rhombohedral Cd2Zn5S6Te [R3m, #160] | AK13 | calculated largest spacing between adjacent energy levels near the Fermi level 1.535 eV | calculated energy separation between the highest filled and lowest empty states 1.535 eV